DFT results

Mo$_{2}$CoPt (space group Pmm2)
functional: r2SCAN
volume of the conventional unit cell (4 atoms): 56.92 Å³

Mg$_{2}$Hg$_{2}$SeTe$_{3}$ (space group Pmm2)
functional: MACE-MPA-0 (machine-learned potential)
volume of the conventional unit cell: 273.2 Å³
number of formula units Z: 1
volume per atom: 34.14 Å³

ScBe2C2 (space group P-3m1)
functional: optB86b-vdW
volume of the conventional unit cell: 45.25 Å³
number of atoms in the cell: 5

In$_{2}$F$_{3}$ (space group C2/m)
functional: PET-OMAD-S (machine-learned potential)
volume of the conventional unit cell: 358.7 Å³
number of formula units Z: 4

niobium diarsenide (space group C2/m)
functional: PBEsol
volume of the conventional unit cell (12 atoms): 212.4 Å³

YScCu (space group P4/nmm)
functional: r2SCAN
volume of the conventional unit cell: 136.1 Å³
number of atoms in the cell: 6

GeSi$_{2}$C$_{3}$ (space group P3m1)
functional: revTPSS
volume of the conventional unit cell (Z = 1): 64.79 Å³

Y$_{2}$GeSiO$_{7}$ (space group Cm)
functional: r²SCAN+rVV10
volume of the conventional unit cell: 295.9 Å³
number of atoms in the cell: 22

Co$_{2}$Cu (space group I4/mcm)
functional: PBEsol
volume of the conventional unit cell: 137.0 Å³
number of formula units Z: 4
volume per atom: 11.42 Å³

In$_{4}$NP$_{2}$As (space group R3m)
functional: MACE-MPA-0 (machine-learned potential)
volume of the conventional unit cell (hexagonal axes, Z = 3): 586.5 Å³

Zr$_{2}$V$_{3}$Ir (space group P6$_{3}$/mmc)
functional: r2SCAN
volume of the conventional unit cell: 198.0 Å³
number of formula units Z: 2

nickel monogermanide (space group C2/m)
functional: r2SCAN
volume of the conventional unit cell: 108.3 Å³
number of atoms in the cell: 8